According to PBEsol+DMFT, B11 AuTi (shear strain of +3.38% between the [110] and [001] directions) has a Sommerfeld coefficient of 2.978 mJ/(mol K²).
At the PBEsol+DMFT level, IrRu2O6 (P-3m1) shows a Sommerfeld coefficient of 9.882 mJ/(mol K²).
According to PBEsol+DMFT, LuCu2O4 (I41/a) (+2% uniaxial strain along [001], other dimensions held) has a Sommerfeld coefficient of 20.048 mJ/(mol K²).
At the PBEsol+DMFT level, Pd2S (P6_3/mmc) shows a Sommerfeld coefficient of 4.761 mJ/(mol K²).
According to PBEsol+DMFT, Ni3GeSe4 (Pmm2) has a Sommerfeld coefficient of 26.176 mJ/(mol K²).
At the PBEsol+DMFT level, VSi2 (Cmcm) (constrained to the TiSi2 lattice) shows a Sommerfeld coefficient of 6.441 mJ/(mol K²). In experiments on unstrained VSi2 (P6222), the Sommerfeld coefficient is 6.06 mJ/(mol K²) (low-temperature specific heat).
According to PBEsol+DMFT, a (0 1 0) slab of NiLi2O3 (C2/m) (film thickness 12.6 Å) has a Sommerfeld coefficient of 17.286 mJ/(mol K²).
At the PBEsol+DMFT level, Pd5FeV2 (P-4m2) (constrained to the V2FeCu5 lattice) shows a Sommerfeld coefficient of 14.384 mJ/(mol K²).
According to PBEsol+DMFT, Nb2FeCoNi2GaAl (Pmm2) has a Sommerfeld coefficient of 40.528 mJ/(mol K²).
At the PBEsol+DMFT level, CrYSi (P4/nmm) (remark: not the ground state) shows a Sommerfeld coefficient of 15.846 mJ/(mol K²).
At the PBEsol+DMFT level, Ti2SbBi (R-3m) shows a Sommerfeld coefficient of 12.016 mJ/(mol K²).
At the PBEsol+DMFT level, a (11-20) slab of Ti2ZrHfN4 (R-3m) (film thickness 4.7 Å) shows a Sommerfeld coefficient of 13.656 mJ/(mol K²).
At the PBEsol+DMFT level, AlCo6 (R-3) (under 1.5 GPa pressure) shows a Sommerfeld coefficient of 232.12 mJ/(mol K²).
At the PBEsol+DMFT level, AlCuPtRu (Pmmm) shows a Sommerfeld coefficient of 9.800 mJ/(mol K²).
At the PBEsol+DMFT level, a (0 1 0) slab of Nb11Hf (Cmmm) (film thickness 13.9 Å) shows a Sommerfeld coefficient of 46.44 mJ/(mol K²).
According to PBEsol+DMFT, SnRuLa3 (Pm-3m) has a Sommerfeld coefficient of 7.370 mJ/(mol K²).
According to PBEsol+DMFT, Al3CoAg2 (P4/mmm) has a Sommerfeld coefficient of 11.016 mJ/(mol K²).
According to PBEsol+DMFT, Bi3Ni4Hf4Sb (Fmm2) has a Sommerfeld coefficient of 16.16 mJ/(mol K²).
According to PBEsol+DMFT, Co2SrGeN (Cmcm) has a Sommerfeld coefficient of 8.935 mJ/(mol K²).
At the PBEsol+DMFT level, NbTaZr (P3m1) shows a Sommerfeld coefficient of 10.716 mJ/(mol K²).
At the PBEsol+DMFT level, InNb3 (Pm-3n) (under 12 GPa pressure) shows a Sommerfeld coefficient of 19.440 mJ/(mol K²).
According to PBEsol+DMFT, MoWN (P4/nmm) has a Sommerfeld coefficient of 2.979 mJ/(mol K²).
At the PBEsol+DMFT level, Ti6O (P-31m) shows a Sommerfeld coefficient of 13.573 mJ/(mol K²).
At the PBEsol+DMFT level, SnNi2La2SiN2 (P4mm) ((1,1) superlattice) shows a Sommerfeld coefficient of 9.752 mJ/(mol K²).